Simulation summary

r²SCAN gives HfPd8Ga2 (C2/m) a permittivity at 633 nm (ε1) of -1.4 and a permittivity at 633 nm (ε2) of 19. TASK gives GeSnTeSe (Cm) a mean electron mass of 0.19 electron masses.